DFT results

- α-cadmium sulfate: r²SCAN largest squared electromechanical coupling factor for thickness-shear vibration 28.8 %, maximum clamped-film piezoelectric constant e$_{31}$,f 1.74 C m⁻², maximum energy harvesting figure of merit 35.4 GPa
- FrCuCrTe$_{3}$ (P2$_{1}$/m): r²SCAN+rVV10 Cu 3d partial density of states at the Fermi level per eV per Cu atom 0.22, Cr 3d partial density of states at the Fermi level per eV per Cr atom 0.17, Te 5s partial density of states at the Fermi level per eV per Te atom 0.006, Te 5p partial density of states at the Fermi level per eV per Te atom 0.35